Simulation summary

SrBiO3 [C2/c], holes
functional: HSE06 + spin-orbit coupling
S at carrier concentration 1e+18 cm⁻³ and T = 900 K: 733 μV K⁻¹
S at carrier concentration 1e+19 cm⁻³ and T = 900 K: 550 μV K⁻¹
S at carrier concentration 1e+20 cm⁻³ and T = 900 K: 352 μV K⁻¹
S at carrier concentration 1e+21 cm⁻³ and T = 900 K: 150 μV K⁻¹

sulvanite copper niobium sulfide [No. 215], electron transport
functional: HSE06 + spin-orbit coupling
S at carrier concentration 1e+18 cm⁻³ and T = 900 K: -748 μV K⁻¹
S at carrier concentration 1e+19 cm⁻³ and T = 900 K: -550 μV K⁻¹
S at carrier concentration 1e+20 cm⁻³ and T = 900 K: -352 μV K⁻¹
S at carrier concentration 1e+21 cm⁻³ and T = 900 K: -162 μV K⁻¹

TlAsF6 (thallium(I) hexafluoroarsenate) [No. 148], electron transport
functional: r2SCAN + spin-orbit coupling
S at carrier concentration 1e+18 cm⁻³ and T = 900 K: -728 μV K⁻¹
S at carrier concentration 1e+19 cm⁻³ and T = 900 K: -529 μV K⁻¹
S at carrier concentration 1e+20 cm⁻³ and T = 900 K: -333 μV K⁻¹
S at carrier concentration 1e+21 cm⁻³ and T = 900 K: -152 μV K⁻¹

InGa3O6 [Cm], holes
functional: HSE06 + spin-orbit coupling
S at carrier concentration 1e+18 cm⁻³ and T = 900 K: 804 μV K⁻¹
S at carrier concentration 1e+19 cm⁻³ and T = 900 K: 605 μV K⁻¹
S at carrier concentration 1e+20 cm⁻³ and T = 900 K: 407 μV K⁻¹
S at carrier concentration 1e+21 cm⁻³ and T = 900 K: 213 μV K⁻¹